We ran r²SCAN on Zr6Al2S [P21/c] and found that its convex hull distance ΔE$_{hull}$ is 101 meV/atom, its cohesive energy E$_c$ is 5.51 eV per atom, its DOS at E$_F$ is 0.86 per eV per atom, its band-structure Sommerfeld coefficient γ$_{band}$ is 18.36 mJ/(mol K²) and its density is 5.53 g/cc.